Simulation summary

- CaPt4In2Sn in R-3m, No. 166: HSEsol+SOC volume of the conventional unit cell (hexagonal axes) 432.9 Å³, number of atoms in the cell 24, volume per atom 18.04 Å³
- Li2GeTeO6 in R3, No. 146: r2SCAN+rVV10 unit cell volume (hexagonal axes) 306.3 Å³, number of atoms in the cell 30